Within rSCAN, AlNiCo$_{2}$ (space group I4/mmm, no. 139) (remark: another spin order may be lower) is found to have a total magnetic moment of 3.63 μB/formula unit. Rh$_{3}$Nb (space group I4/mmm, no. 139) was studied in GGA-PBE, where its magnetic moment equals 0.00 μB per formula unit. Within r²SCAN, Fe$_{7}$Mn$_{2}$Li$_{2}$Ge$_{9}$ (space group Cmmm, no. 65) is found to have a magnetic moment per formula unit of 7.08 μB. Within r²SCAN, GaPdHf (space group P-62c, no. 190) is found to have a total spin moment of 0.00 μB/formula unit. La$_{2}$RbI$_{5}$ (space group I4/mcm, no. 140) was studied in HSE06+D3, where its total spin moment equals 0.00 μB per formula unit. Within HSEsol, CaSi$_{2}$Se$_{5}$ (space group Cmce, no. 64) is found to have a total spin moment of 0.00 μB/formula unit. CrCsSb$_{2}$S$_{7}$ (space group C2, no. 5) was studied in OFR2 (remark: another spin order may be lower), where its net moment m per formula unit equals 3.00 Bohr magnetons. AuPdF$_{6}$ (space group P2$_{1}$/c, no. 14) was studied in r2SCAN+rVV10, where its net magnetic moment equals 0.00 μB per formula unit. Zr4Te3 (space group C2/m) was studied in r2SCAN+rVV10, where its total magnetic moment equals 0.00 μB per formula unit. Within HSE03, NbRuBa$_{2}$O$_{6}$ (space group P4/mmm, no. 123) (remark: another spin order may be lower) is found to have a magnetic moment of 1.12 μB/formula unit. Within LDA, PdRh$_{2}$Ni$_{2}$ (space group Immm, no. 71) is found to have a total magnetic moment of 0.32 μB per formula unit. Ti$_{2}$Mg$_{3}$O$_{7}$ (space group P-1, no. 2) was studied in r²SCAN, where its total magnetic moment equals 0.00 μB per formula unit. Cu$_{7}$Mn (space group I4/mmm, no. 139) was studied in r²SCAN, where its magnetic moment equals 4.22 μB per formula unit. Within r2SCAN+rVV10, CdSiP$_{2}$ (space group Pmc2$_{1}$, no. 26) is found to have a total spin moment of 0.00 μB/formula unit. AlTl$_{4}$CsS$_{4}$ (space group I-4, no. 82) was studied in r2SCAN+rVV10, where its net moment per formula unit equals 0.00 μB. Within r²SCAN, ReW (space group Fd-3m, no. 227) is found to have a magnetic moment per formula unit of 0.00 μB. CrGe9O20 (space group C2/m) was studied in PBE+U (remark: another spin order may be lower), where its magnetic moment per formula unit equals 2.01 μB. Within r²SCAN, BePd$_{2}$Si (space group P2$_{1}$, no. 4) is found to have a magnetic moment of 0.00 μB/formula unit. TaInS$_{3}$I (space group P2$_{1}$, no. 4) was studied in r2SCAN+rVV10 (remark: the magnetic order is undecided), where its net magnetic moment equals 0.69 μB per formula unit. Within rev-vdW-DF2, Re2VS4Te2 (space group P3m1) (remark: another spin order may be lower) is found to have a net moment of 0.83 μB/formula unit. Nb$_{2}$Se$_{3}$ (space group P2$_{1}$/m, no. 11) was studied in GGA-PBEsol, where its net magnetic moment equals 0.00 μB per formula unit. Within r2SCAN+rVV10, Rb$_{2}$SiSeS$_{2}$ (space group P-1, no. 2) is found to have a total magnetic moment of 0.00 μB per formula unit. C$_{15}$H$_{8}$O$_{2}$NF$_{3}$ (space group Cc, no. 9) was studied in HSE06+D3, where its total magnetic moment equals 0.00 μB/formula unit. MnRe$_{2}$B$_{6}$ (space group Cmcm, no. 63) was studied in r²SCAN, where its magnetic moment equals 0.00 μB/formula unit. Bi$_{3}$LiNa$_{5}$ (space group C2, no. 5) was studied in r²SCAN, where its net magnetic moment equals 0.00 μB per formula unit. Within r²SCAN, Ag$_{2}$Ba$_{3}$Ge$_{3}$ (space group Cmcm, no. 63) is found to have a net moment of 0.53 μB/formula unit. Within rev-vdW-DF2, BS (space group C2/m, no. 12) is found to have a magnetic moment of 0.00 μB/formula unit. In$_{2}$NiS$_{4}$ (space group Fd-3m, no. 227) was studied in GGA-PBEsol (remark: another spin order may be lower), where its magnetic moment equals 1.33 μB/formula unit. Within r²SCAN, Sc5CoIn4 (space group P4/mmm) is found to have a magnetic moment of 0.16 μB per formula unit. Within r2SCAN+rVV10, VAgRb$_{2}$Te$_{2}$Se$_{2}$ (space group Fdd2, no. 43) is found to have a magnetic moment of 0.00 μB per formula unit. ZnAs$_{2}$ (space group C222$_{1}$, no. 20) was studied in r2SCAN+rVV10, where its net magnetic moment equals 0.00 μB/formula unit. Within r²SCAN, Er$_2$CuGa$_3$ (space group P3m1, #156) (remark: 4f moments left out) is found to have a total spin moment per formula unit of 0.00 μB.